First-principles data

DD-RSH-CAM gives O vacancy in Ba2OTe [P4/nmm] (remark: further charges may be stable) an ε(+2/+1) − E$_v$ of 2.07 eV and an E$_c$ − ε(+2/+1) of 1.14 eV.

r²SCAN with HSE06 band edges predicts that Nb on W's site in scheelite SrWO4 [I41/a] (remark: further charges may be stable) has an ε(0/-1) − E$_v$ of 1.78 eV and an E$_c$ − ε(0/-1) of 4.27 eV.

HSE06 hybrid DFT predicts that antisite zinc on the lanthanum sublattice in La$_2$ZnPdO$_6$ [P2$_1$/c] has an ε(+1/0) − E$_v$ of 0.04 eV, an E$_c$ − ε(+1/0) of 2.89 eV, an ε(0/-1) − E$_v$ of 0.48 eV and an E$_c$ − ε(0/-1) of 2.46 eV.

DD-RSH-CAM gives a substitutional selenium impurity at the phosphorus site in AlGeP [P3m1] (Wyck. 1b, frac. coords. 1/3 2/3 0.08) (remark: further charges may be stable) an ε(+1/0) − E$_v$ of 1.28 eV and an E$_c$ − ε(+1/0) of 0.04 eV.

HSE06 hybrid DFT gives a substitutional iron impurity at the aluminum site in a-AlN (averaged over sites) (remark: this method failed its lab check in oxides; a learned potential made the glass; often metastable) an ε(-1/-2) − E$_v$ of 3.69 eV and an E$_c$ − ε(-1/-2) of -0.17 eV.

HSE06 hybrid DFT predicts that As on Al's site in chalcopyrite InAlAs2 [I-42d] has an ε(+2/+1) − E$_v$ of 0.67 eV, an E$_c$ − ε(+2/+1) of 0.97 eV, an ε(+1/0) − E$_v$ of 1.06 eV and an E$_c$ − ε(+1/0) of 0.58 eV.

r²SCAN+rVV10 with HSE06 band edges predicts that a substitutional nitrogen impurity at the sulfur site in Se$_2$S [C2] has an ε(+1/0) − E$_v$ of 0.28 eV, an E$_c$ − ε(+1/0) of 1.76 eV, an ε(0/-1) − E$_v$ of 0.82 eV and an E$_c$ − ε(0/-1) of 1.22 eV.

r2SCAN meta-GGA predicts that interstitial silver in a-Al$_2$MgO$_4$ (averaged over sites) (remark: the same calculation in HSE06 failed its lab check; a learned potential made the glass) has an ε(+2/+1) − E$_v$ of -0.29 eV, an ε(+1/0) − E$_v$ of 3.30 eV, an ε(0/-1) − E$_v$ of 3.12 eV and an ε(+1/-1) − E$_v$ of 3.21 eV.

HSE06 hybrid DFT predicts that antisite tungsten on the tellurium sublattice in BaW$_2$TeO$_9$ [P2$_1$] (remark: further charges may be stable) has an ε(+2/+1) − E$_v$ of 3.18 eV, an E$_c$ − ε(+2/+1) of 1.43 eV, an ε(+1/0) − E$_v$ of 3.54 eV, an E$_c$ − ε(+1/0) of 1.07 eV and an ε(0/-2) − E$_v$ of 4.14 eV.

PBE0 gives Al on Zn's site next to Li on Zn's site in InGaZnO4 [P2/m] (an ordered alloy) an ε(+1/0) − E$_v$ of 0.60 eV.

HSE06 hybrid DFT gives F on O's site in AgZnPO4 [P21] (site 2a at 0.33 0.47 0.16) an ε(+1/-1) − E$_v$ of 3.36 eV and an E$_c$ − ε(+1/-1) of 0.53 eV.

DD-RSH-CAM gives interstitial H in GaNbO4 [C2/m] an ε(+1/0) − E$_v$ of 4.83 eV, an E$_c$ − ε(+1/0) of 1.67 eV, an ε(0/-1) − E$_v$ of 5.83 eV and an E$_c$ − ε(0/-1) of 0.67 eV.

HSE06 hybrid DFT predicts that a substitutional tin impurity at the indium site in AgInTeS [Cc] has an ε(+1/0) − E$_v$ of 1.13 eV and an E$_c$ − ε(+1/0) of 0.02 eV.

HSE06 hybrid DFT predicts that the aluminum–beryllium complex (Al$_\text{B}$–Be$_\text{B}$) in h-BN [P6$_3$/mmc] has an ε(+1/0) − E$_v$ of 0.08 eV, an E$_c$ − ε(+1/0) of 5.47 eV, an ε(0/-1) − E$_v$ of 1.23 eV and an E$_c$ − ε(0/-1) of 4.32 eV.

DD-RSH-CAM gives antisite silicon on the lithium sublattice in Rb$_2$Li$_2$SiO$_4$ [P$\bar{1}$] (Wyckoff 2i, at 0.43 0.19 0.44 in direct coordinates) an ε(+3/+1) − E$_v$ of 4.36 eV and an E$_c$ − ε(+3/+1) of 3.88 eV.

HSE06 hybrid DFT predicts that interstitial gallium in wolframite-type GaTaO$_4$ (remark: further charges may be stable) has an ε(+3/+1) − E$_v$ of 4.50 eV and an E$_c$ − ε(+3/+1) of 0.69 eV.

r²SCAN+rVV10 with HSE06 band edges predicts that Ta on W's site in WOF4 [I4] (remark: further charges may be stable) has an ε(0/-1) − E$_v$ of 2.60 eV and an E$_c$ − ε(0/-1) of 3.68 eV.

PBE0 gives Sc on Hf's site in HfO2 [Pca21] (remark: the host may rearrange around Sc_Hf(+1)) an ε(+1/0) − E$_v$ of 0.89 eV.

r²SCAN with HSE06 band edges predicts that Cl on O's site in Ba2Si3O8 [P21/c] (site 4e at 0.23 0.23 0.48) has an ε(+1/-1) − E$_v$ of 4.77 eV and an E$_c$ − ε(+1/-1) of 1.53 eV.

HSE06 hybrid DFT gives interstitial hydrogen in Ga(IO$_3$)$_3$ [P6$_3$] an ε(+1/-1) − E$_v$ of 3.26 eV and an E$_c$ − ε(+1/-1) of 1.64 eV.

r²SCAN with HSE06 band edges predicts that a substitutional gallium impurity at the aluminum site in Al$_2$O$_3$ [Pna2$_1$] (site 4a: 0.18 0.35 0.2) has an ε(0/-2) − E$_v$ of 6.56 eV and an E$_c$ − ε(0/-2) of 0.44 eV.

r2SCAN meta-GGA gives the magnesium–tungsten complex (Mg$_\text{Hf}$–W$_\text{Hf}$) in HfZrO$_4$ [Pc] (atomically ordered alloy) (remark: the host may rearrange around Mg_Hf–W_Hf(+3); the host may rearrange around Mg_Hf–W_Hf(+2)) an ε(+3/+2) − E$_v$ of -0.07 eV.

r²SCAN with HSE06 band edges predicts that a substitutional scandium impurity at the hafnium site in HfS$_2$ [Fd$\bar{3}$m] (remark: further charges may be stable) has an ε(+1/-1) − E$_v$ of 0.05 eV and an E$_c$ − ε(+1/-1) of 1.38 eV.

r²SCAN with HSE06 band edges predicts that a substitutional germanium impurity at the phosphorus site in Li$_3$P$_7$ [P2$_1$2$_1$2$_1$] (site 4a: 0.03 0.94 0.57) (remark: further charges may be stable) has an ε(0/-1) − E$_v$ of 0.67 eV and an E$_c$ − ε(0/-1) of 1.87 eV.